DFT results

[r2SCAN + spin-orbit coupling] YbCuSb in P6₃/mmc (remark: The undoped crystal's own electrons and holes change the coefficient by 10 μV/K or more up to 10²¹ per cm³ at 300 K, up to 10²¹ at 600 K and up to 10²¹ at 900 K, and the second set's often at heavier doping and lower temperature too. Those values, of which some even have their sign reversed, hang on the overlap, and on giving electrons and holes the same relaxation time. r2SCAN can close a real gap): relaxation-time-normalized electrical conductivity of the undoped crystal parallel to the a axis at 300 K = 100 ×10¹⁸ per Ω m s, relaxation-time-normalized electrical conductivity of the undoped crystal parallel to the a axis at 600 K = 150 ×10¹⁸ per Ω m s, relaxation-time-normalized electrical conductivity of the undoped crystal parallel to the a axis at 900 K = 190 ×10¹⁸ per Ω m s, undoped electrical conductivity over relaxation time along the c axis at 300 K = 18 ×10¹⁸ per Ω m s, undoped electrical conductivity over relaxation time along the c axis at 600 K = 29 ×10¹⁸ per Ω m s, undoped electrical conductivity over relaxation time along the c axis at 900 K = 56 ×10¹⁸ per Ω m s
[r2SCAN+rVV10] Ba3ThSe7 in Imm2: B/G ratio = 2.07, longitudinal sound velocity vL = 3.55 km/s, speed of sound (transverse waves) = 1.92 km/s, average sound speed v_avg = 2.15 km/s, Debye temperature (ΘD) = 202 K, amorphous limit of the lattice thermal conductivity = 0.41 W/(m K)
[r²SCAN] RbNaTa₂O₆ in P4/mmm: calculated density = 7.42 g/cm^3, decomposition energy ΔEd (compound minus competing phases) = 24 meV per atom, E_coh = 6.33 eV atom⁻¹
[HSE06 + spin-orbit coupling] BiSb₃Te₆ in Cm, electron carriers: maximum power factor divided by relaxation time at 600 K with a Seebeck coefficient magnitude of at least 100 μV/K = 11 ×10¹⁰ W/(m K² s), maximum power factor divided by relaxation time at 900 K with a Seebeck coefficient magnitude of at least 100 μV/K = 16 ×10¹⁰ W/(m K² s)
[GGA-PBEsol] stannite-type CZTSe, under biaxial strain of +1% in the (110) plane: energy relative to the unstrained structure = 1.558 meV per atom, average in-plane stress (tensile positive) = 1.099 GPa
[r2SCAN+rVV10] CClF3 in Cmc21: electron effective mass = 2.40 m₀
[r²SCAN] AgGe2SbTe4 in Pm: magnetic moment per atom = 0.00 μ_B/atom
[GGA-PBEsol] HgTlGaSnBr₄ in Cm: Debye temperature (elastic) = 118.9 K
[r2SCAN+rVV10] SrTl(110)/ScPtSb(110) (remark: this method failed a lab check: work of separation): work of separation (WoS) = 1.48 J/m²
[r2SCAN + spin-orbit coupling] Li₄MnSbO₆ in C2: magnetic anisotropy constant K = 0.038 MJ/m³, MCA energy = 0.027 meV per magnetic atom
[r²SCAN] zinc pyroarsenate in C2/c: formation energy = -1.48 eV atom⁻¹
[r2SCAN+U] CsMo₂O₂(PO₄)(P₂O₇) in P2₁: magnetic moment per atom = 0.00 μ_B/atom
[r2SCAN + spin-orbit coupling] Ba₆CeO₈ in Fm3̄m: SOC-induced valence-band spin splitting = 0.00 meV, k-linear spin-splitting coefficient of the valence band = 0.00 eV Å, spin-splitting energy ΔE (CB) = 0.00 meV, linear spin-splitting coefficient of the conduction band = 0.00 eV Å
[SCAN+rVV10] Ba₂CdIn in Fm3̄m: D(E) averaged from about 0.2 eV below to about 0.2 eV above EF = 0.777 states/eV per atom, mean carrier speed at the Fermi energy = 4.727 10⁵ m/s
[r²SCAN] YAuGeS₃ in Pnma: calculated minimum direct band gap with spin-orbit coupling = 0.34 eV
[r²SCAN] ScAu₈Zn₂ in C2/m: density of states at the Fermi level = 0.23 per eV per atom